DFT results

formula & symmetry & method & remark & result & measured \\
\hline
AuCo8Hf3 & P3m1 & DFT-r2SCAN & - & density 12.4 g/cm³ & - \\
Mo3As2P & R32 & DFT-r2SCAN & - & density 8.319 g/cm³; mean distance to the nearest neighbour 2.504 Å; lattice constant a 5.742 Å; lattice constant c 9.827 Å; mean distance from P to its 6 nearest neighbours 2.496 Å; mean distance from As to its 6 nearest neighbours 2.532 Å & - \\
NaCl-type LaTe & - & DFT-PBEsol & - & density 6.78 g/cm³; energy above competing phases -102 meV/atom; states at Fermi level 0.72 per eV per atom & density = 6.68 g/cm³ (cubic, theoretical density) \\
Zn5Ru & Immm & DFT-r2SCAN & - & density 8.71 g/cm³; energy above competing phases 29 meV/atom; cohesive energy 2.40 eV/atom; states at Fermi level 0.31 per eV per atom & - \\
Sc3TiMnP5 & P3m1 & r²SCAN+rVV10 & - & density 3.77 g/cm³; energy above competing phases 36 meV/atom; cohesive energy 5.25 eV/atom; states at Fermi level 0.26 per eV per atom & - \\
Y4Hf3O12 & P-1 & DFT-r2SCAN & - & density 7.20 g/cm³; energy above competing phases -16 meV/atom; cohesive energy 7.54 eV/atom & - \\
PdRhLiSb & P4/nmm & DFT-r2SCAN & - & density 9.25 g/cm³; energy above competing phases 9 meV/atom; cohesive energy 4.01 eV/atom; states at Fermi level 0.29 per eV per atom & - \\
FeNbB & P-62m & DFT-r2SCAN & - & density 7.94 g/cm³; energy above competing phases 62 meV/atom; cohesive energy 6.27 eV/atom; states at Fermi level 0.40 per eV per atom & - \\
Al2ZnCu4Fe & P4/mmm & DFT-r2SCAN & - & density 7.13 g/cm³ & - \\
Mn2CaSi2C & P4/mmm & DFT-r2SCAN & - & density 4.21 g/cm³ & - \\
Ti9CrLi2N12 & Cmmm & DFT-r2SCAN & - & density 4.96 g/cm³; energy above competing phases 20 meV/atom; cohesive energy 6.14 eV/atom; states at Fermi level 0.24 per eV per atom & - \\
amorphous Al80Ca20 oxynitride with 41% N & - & r²SCAN+rVV10 & a learned potential made the glass & density 3.036 g/cm³; Young's modulus 154.415 GPa; mean coordination of the cations 4.513; mean bond length 1.999 Å; formation energy -2.418 eV/atom & - \\
Sn3Sc2Ba & Pmma & DFT-r2SCAN & - & density 5.36 g/cm³; energy above competing phases 287 meV/atom; cohesive energy 3.77 eV/atom; states at Fermi level 0.72 per eV per atom & - \\
Cu2Ta4O11 & P21/m & r²SCAN+U & - & density 8.13 g/cm³ & - \\
Ni4ScThLa2 & P21/m & DFT-r2SCAN & - & density 7.83 g/cm³; energy above competing phases 26 meV/atom; cohesive energy 4.89 eV/atom; states at Fermi level 0.79 per eV per atom & - \\
PdNiTa8 & P4/mmm & DFT-r2SCAN & - & density 15.77 g/cm³; energy above competing phases 95 meV/atom; cohesive energy 7.31 eV/atom; states at Fermi level 0.84 per eV per atom & - \\
Er2SrO4 & Pnma & DFT-r2SCAN & - & density 8.12 g/cm³; energy above competing phases -18 meV/atom & - \\
Ga2KAsS2 & P-4m2 & r²SCAN+rVV10 & - & density 3.85 g/cm³; energy above competing phases 77 meV/atom; cohesive energy 3.60 eV/atom & - \\
Pt4RhFe4B & P1 & DFT-r2SCAN & - & density 13.91 g/cm³; energy above competing phases 185 meV/atom; cohesive energy 5.46 eV/atom; states at Fermi level 0.56 per eV per atom & - \\
InCo4Ge3 & R3 & DFT-r2SCAN & - & density 8.96 g/cm³; energy above competing phases 139 meV/atom; cohesive energy 4.06 eV/atom; states at Fermi level 0.22 per eV per atom & - \\
ZnIr4Fe2Sc & P4/mmm & DFT-r2SCAN & - & density 14.44 g/cm³; energy above competing phases 44 meV/atom; cohesive energy 5.83 eV/atom; states at Fermi level 0.19 per eV per atom & - \\
TaRu3 & P63/mmc & DFT-r2SCAN & - & density 13.84 g/cm³; mean distance to the nearest neighbour 2.701 Å; lattice constant a 5.555 Å; lattice constant c 4.349 Å; mean distance from the Ru site to its 12 nearest neighbours 2.739 Å & - \\
glassy SiO2-CaO-La2O3 (29.8 mol% CaO and 10.5 mol% La2O3, balance SiO2) & - & r²SCAN+rVV10 & a learned potential made the glass & density 3.556 g/cm³; Young's modulus 74.388 GPa; mean coordination of the cations 5.204; mean bond length 2.110 Å; formation energy -3.284 eV/atom & - \\
MnP-type NiSi & Pnma & DFT-r2SCAN & - & density 6.06 g/cm³; energy above competing phases -29 meV/atom; cohesive energy 5.12 eV/atom; states at Fermi level 0.25 per eV per atom & density = 5.86 g/cm³ (B31 (MnP type)) \\